| crystal | symmetry | method | result |
|---|---|---|---|
| lanthanum nickel phosphide LaNi5P2 | Immm, no. 71 | r2SCAN | field gradient Vzz (La) 4.28 ×10²¹ V/m²; field gradient's asymmetry (La) 0.22; quadrupole coupling size (La) 21.3 MHz; highest NQR line (La) 4.54 MHz; field gradient Vzz (P) -2.43 ×10²¹ V/m²; field gradient's asymmetry (P) 0.76 |
| ordered Cs1.5Na0.5ZnSn | Pm, no. 6 | r2SCAN | field gradient Vzz (Na) 1.12 ×10²¹ V/m²; field gradient's asymmetry (Na) 0.08; quadrupole coupling size (Na) 2.81 MHz; highest NQR line (Na) 1.40 MHz; field gradient Vzz (Zn) -12.7 ×10²¹ V/m²; field gradient's asymmetry (Zn) 0.21 |
| lead europium sulfide PbEu2S3 | P-3m1, no. 164 | r2SCAN+rVV10 | field gradient Vzz (Pb) 1.04 ×10²¹ V/m²; field gradient's asymmetry (Pb) 0.00; field gradient Vzz (Eu) 0.68 ×10²¹ V/m²; field gradient's asymmetry (Eu) 0.00; quadrupole coupling size (Eu) 14.8 MHz; highest NQR line (Eu) 4.44 MHz |
| La2C2S | C2/c | r2SCAN | field gradient Vzz (La) 10.6 ×10²¹ V/m²; field gradient's asymmetry (La) 0.73; quadrupole coupling size (La) 52.7 MHz; highest NQR line (La) 10.6 MHz; field gradient Vzz (C) -5.17 ×10²¹ V/m²; field gradient's asymmetry (C) 0.44 |